Q: What does r²SCAN+U give for NaUO3 (space group Pnma)?
A: The longitudinal sound velocity is 4.83 km s⁻¹, the transverse sound velocity is 2.83 km s⁻¹, the mean sound speed is 3.14 km s⁻¹, the TD is 387 K and the lower limit of lattice thermal conductivity is 1.0 W/(m·K).

Task: estimate the r²SCAN+rVV10 result for Cs3K2CuP2 (space group R-3m, #166).
Answer: hole effective mass mh* in the (001) plane 2.3 m0 and hole effective mass along [001] 1.1 m0

Measurements on ZrO2 (phase not stated) find a cohesive energy of 7.6 eV per atom and a density of 6.1 g/cm³ (ceramic, hot isostatically pressed).
Q: What does DFT-r2SCAN give for antipolar orthorhombic zirconium oxide?
A: The E_hull is 13 meV per atom, the cohesive energy is 7.52 eV atom⁻¹ and the theoretical density is 6.04 g/cc.

Q: What does r²SCAN+rVV10 and r²SCAN give for PtP2S6 (space group C2, #5) (remark: signs depend on the cell's orientation)?
A: The piezoelectric tensor component e34 is 0.01 C/m² and the piezoelectric tensor component e36 is 0.00 C/m².

Task: estimate the r²SCAN+rVV10 result for Ba3PTe (space group P21/m, #11).
Answer: EFG Vzz (P) -0.25 ×10²¹ V/m², EFG asymmetry parameter η at the P site 0.36, EFG Vzz (Te) 4.55 ×10²¹ V/m² and EFG asymmetry parameter η at the Te site 0.72

Q: What does r²SCAN + spin-orbit coupling give for holes in Cu2ZnSiSe2S2 (space group Fmm2)?
A: The peak τ-scaled power factor σS²/τ at 300 K under the constraint abs(S) ≥ 100 μV K⁻¹ is 18 ×10¹⁰ W/(m K² s).

Task: estimate the r²SCAN with HSE06 band edges result for the point defect Sn_{Bi} in TbBi2O4Br (space group P4/mmm, #123) (in the growth regime where the defect forms most readily).
Answer: midgap formation energy 1.23 eV

Q: What does DFT-r2SCAN give for Eu2In (space group Pnma)?
A: The bare conduction-electron plasma energy Ep is 1.41 eV, the lowest bare plasma energy over all polarisations is 1.19 eV, the energy of the lowest plasmon mode is 10.49 eV, the plasmonic figure of merit −ε′/ε″ at 633 nm is 0.12, the solar energy absorption of an opaque layer is 48 % and the T_vis of a 10 nm film is 35 %.

Q: What does DFT-r2SCAN give for Zn3Al2P4 (space group P-42c, #112)?
A: The average volume per atom is 19.0 Å³ per atom.

Q: What does r²SCAN+U give for Ba2Fe3O8 (space group P-1, #2)?
A: The rms displacement of O along the a axis at 298 K is 0.094 Å, the rms vibrational amplitude of O in the b direction at 298 K is 0.098 Å and the r.m.s. amplitude of thermal vibration of O along the c-axis at T = 298 K is 0.099 Å.

Q: What does DFT-r2SCAN give for In2AlO4 (space group P2/m)?
A: The average volume per atom is 12.3 Å³ per atom.

Task: estimate the r²SCAN+rVV10 with HSE06 band edges result for a film of hexagonal La10Si8O3(10-10) on foordite SnNb2O6(100) (remark: this method failed a lab check: a barrier's change between two metals on one substrate).
Answer: electron injection barrier 0.59 eV and hole injection barrier 1.89 eV